PdFe2Br6Cl2 (space group P-3) by r²SCAN+U+rVV10 -> nearest-neighbour Fe–Cl distance 2.14 Å, nearest-neighbour Fe–Br distance 2.38 Å, nearest-neighbour Pd–Br distance 2.62 Å
RbSmTe2 (rubidium samarium telluride) (space group R-3m) by r²SCAN+rVV10 -> nearest-neighbour Sm–Te distance 3.15 Å, nearest-neighbour Rb–Te distance 3.62 Å
TiTa2Pt intermetallic (space group P42/mmc) by DFT-r2SCAN -> closest Ti–Ti contact distance 2.53 Å, closest Ta–Ta contact distance 2.57 Å, nearest-neighbour Ta–Pt distance 2.84 Å
Sc (space group P63/mmc) by DFT-r2SCAN -> closest Sc–Sc contact distance 3.28 Å
Sr2Ni7 (space group R-3m) by DFT-r2SCAN -> closest Ni–Ni contact distance 2.40 Å, nearest-neighbour Sr–Ni distance 2.94 Å
Ti3AuAl2 intermetallic (space group P4/mmm) by DFT-r2SCAN -> nearest-neighbour Ti–Al distance 2.84 Å, closest Au–Au contact distance 2.85 Å, closest Ti–Ti contact distance 2.85 Å
TlNiBr3 (space group Pnma) by r²SCAN+U+rVV10 -> nearest-neighbour Ni–Br distance 2.51 Å, nearest-neighbour Tl–Br distance 3.28 Å
HoCuW2O8 (holmium copper tungsten oxide) (space group P2/c) by DFT-r2SCAN -> nearest-neighbour W–O distance 1.79 Å, nearest-neighbour Cu–O distance 2.02 Å, nearest-neighbour Ho–O distance 2.20 Å
Sr10Bi4O3 (strontium bismuth oxide) (space group I4/mmm) by r²SCAN+rVV10 -> nearest-neighbour Sr–O distance 2.49 Å, nearest-neighbour Sr–Bi distance 3.38 Å
La3Ni2Ga4 intermetallic (space group C2/m) by DFT-r2SCAN -> nearest-neighbour Ni–Ga distance 2.54 Å, nearest-neighbour La–Ga distance 2.99 Å, nearest-neighbour La–Ni distance 3.02 Å
Li4TcH6 (space group C2/c) by DFT-r2SCAN -> nearest-neighbour Tc–H distance 1.77 Å, nearest-neighbour Li–H distance 1.98 Å
C12H16S2 (space group Pc) by r²SCAN+rVV10 -> nearest-neighbour C–H distance 1.09 Å, closest C–C contact distance 1.21 Å, nearest-neighbour C–S distance 1.67 Å